Simulation summary

compound, space group, functional, result
V3WP6O24, P1, r2SCAN+U, Nv at room temperature 1e+21 cm⁻³; separation of the two highest valence bands in the VBM spin channel 0.02 eV; separation of the valence-band edges of the two spin channels 1.06 eV
SnUTl2Se4, P2/m, r2SCAN+rVV10, Nv at room temperature 6.6e+18 cm⁻³; separation of the two highest valence bands in the VBM spin channel 0.06 eV; separation of the valence-band edges of the two spin channels 0.09 eV
U2BaS5, P21/c, r2SCAN, Nv at room temperature 2.5e+20 cm⁻³; separation of the two highest valence bands in the VBM spin channel 0.00 eV; separation of the valence-band edges of the two spin channels 0.75 eV
gadolinium diiodide, R3m, r2SCAN+rVV10, Nv at room temperature 5.8e+18 cm⁻³; separation of the two highest valence bands in the VBM spin channel 2.83 eV; separation of the valence-band edges of the two spin channels 2.95 eV
Ni2PbGeO6, R3, r2SCAN+U, Nv at room temperature 1.3e+21 cm⁻³; separation of the two highest valence bands in the VBM spin channel 0.00 eV; separation of the valence-band edges of the two spin channels 0.07 eV
NpCe4O10, I4/mmm, r2SCAN, Nv at room temperature 1.6e+20 cm⁻³; separation of the two highest valence bands in the VBM spin channel 0.19 eV; separation of the valence-band edges of the two spin channels 1.96 eV
Ag2YF6, C2/m, r2SCAN, Nv at room temperature 3.4e+20 cm⁻³; separation of the two highest valence bands in the VBM spin channel 0.30 eV; separation of the valence-band edges of the two spin channels 0.33 eV
InMgBi2O6, R3, r2SCAN, Nv at room temperature 7.8e+20 cm⁻³; separation of the two highest valence bands in the VBM spin channel 0.08 eV; separation of the valence-band edges of the two spin channels 0.01 eV
C12H36Cl2MoP4, I-42m, r2SCAN+rVV10, Nv at room temperature 5.5e+20 cm⁻³; separation of the two highest valence bands in the VBM spin channel 1.90 eV; separation of the valence-band edges of the two spin channels 0.18 eV
C14H8ClCuN5O4, Cc, r2SCAN+rVV10, Nv at room temperature 1.2e+21 cm⁻³; separation of the two highest valence bands in the VBM spin channel 0.00 eV; separation of the valence-band edges of the two spin channels 0.01 eV
Ag3As2O8, P1, r2SCAN, Nv at room temperature 1.5e+20 cm⁻³; separation of the two highest valence bands in the VBM spin channel 0.16 eV; separation of the valence-band edges of the two spin channels 0.10 eV
Fe2Ca3Si4O14, C2/c, r2SCAN+U, Nv at room temperature 1.4e+20 cm⁻³; separation of the two highest valence bands in the VBM spin channel 0.31 eV; separation of the valence-band edges of the two spin channels 0.24 eV
CrNaF6, P-1, r2SCAN+U, Nv at room temperature 6.9e+20 cm⁻³; separation of the two highest valence bands in the VBM spin channel 1.31 eV; separation of the valence-band edges of the two spin channels 1.35 eV
GdAlCO, R-3m, r2SCAN, Nv at room temperature 2.6e+19 cm⁻³; separation of the two highest valence bands in the VBM spin channel 0.00 eV; separation of the valence-band edges of the two spin channels 0.45 eV
Rb2AgU2S6, C2/m, r2SCAN+rVV10, Nv at room temperature 4.5e+19 cm⁻³; separation of the two highest valence bands in the VBM spin channel 0.61 eV; separation of the valence-band edges of the two spin channels 1.08 eV
CsScVBr6, P312, r2SCAN+U+rVV10, Nv at room temperature 1.2e+21 cm⁻³; separation of the two highest valence bands in the VBM spin channel 0.00 eV; separation of the valence-band edges of the two spin channels 1.59 eV
Np3S5, Pnma, r2SCAN, Nv at room temperature 1.2e+20 cm⁻³; separation of the two highest valence bands in the VBM spin channel 0.00 eV; separation of the valence-band edges of the two spin channels 0.99 eV
MnNiLiO4, Imma, r2SCAN+U, Nv at room temperature 7.1e+19 cm⁻³; separation of the two highest valence bands in the VBM spin channel 0.01 eV; separation of the valence-band edges of the two spin channels 1.28 eV
La2CoIrO6, P21/c, r2SCAN+U, Nv at room temperature 7.8e+20 cm⁻³; separation of the two highest valence bands in the VBM spin channel 0.00 eV; separation of the valence-band edges of the two spin channels 0.02 eV
PtAgF6, P-1, r2SCAN, Nv at room temperature 1.4e+20 cm⁻³; separation of the two highest valence bands in the VBM spin channel 0.00 eV; separation of the valence-band edges of the two spin channels 0.14 eV
Na3Np3ZrS8, R-3m, r2SCAN, Nv at room temperature 1.1e+20 cm⁻³; separation of the two highest valence bands in the VBM spin channel 0.00 eV; separation of the valence-band edges of the two spin channels 2.08 eV
MnBe2BaF8, C2/m, r2SCAN+U, Nv at room temperature 1.9e+21 cm⁻³; separation of the two highest valence bands in the VBM spin channel 0.32 eV; separation of the valence-band edges of the two spin channels 2.68 eV
Mg9Si5, P63/m, HSE06, Nv at room temperature 7.5e+18 cm⁻³
PtCrHfO6, P42nm, r2SCAN, Nv at room temperature 3.5e+19 cm⁻³; separation of the two highest valence bands in the VBM spin channel 0.00 eV; separation of the valence-band edges of the two spin channels 0.36 eV
Cs2Ni(SO4)2·6H2O, P21/c, r2SCAN+U, Nv at room temperature 4.1e+20 cm⁻³; separation of the two highest valence bands in the VBM spin channel 0.00 eV; separation of the valence-band edges of the two spin channels 0.10 eV
GdTeO3F, P21/m, r2SCAN, Nv at room temperature 2e+20 cm⁻³; separation of the two highest valence bands in the VBM spin channel 0.00 eV; separation of the valence-band edges of the two spin channels 0.03 eV
CrK2FrO4, I-42m, r2SCAN+U, Nv at room temperature 3.7e+20 cm⁻³; separation of the two highest valence bands in the VBM spin channel 2.38 eV; separation of the valence-band edges of the two spin channels 2.36 eV
CoRbAsF6, P1, r2SCAN+U, Nv at room temperature 5.8e+20 cm⁻³; separation of the two highest valence bands in the VBM spin channel 0.12 eV; separation of the valence-band edges of the two spin channels 0.73 eV
Mn6Zn3O16, P21, r2SCAN+U, Nv at room temperature 4.4e+20 cm⁻³; separation of the two highest valence bands in the VBM spin channel 0.00 eV; separation of the valence-band edges of the two spin channels 0.56 eV
PaMn2YO8, C2, r2SCAN+U, Nv at room temperature 1.2e+20 cm⁻³; separation of the two highest valence bands in the VBM spin channel 0.12 eV; separation of the valence-band edges of the two spin channels 0.25 eV
CrPaTaO6, C2/c, r2SCAN+U, Nv at room temperature 3.9e+20 cm⁻³; separation of the two highest valence bands in the VBM spin channel 0.01 eV; separation of the valence-band edges of the two spin channels 1.63 eV